Calculated properties

r²SCAN run on Sr2YbCu2O4Cl2 [I4/mmm] finished: magnetic moment = 0.00 μB per formula unit
BEEF-vdW run on trigonal CsMnVF6 [P312, trigonal] (remark: another spin order may be lower) finished: magnetic moment = 7.00 μB per formula unit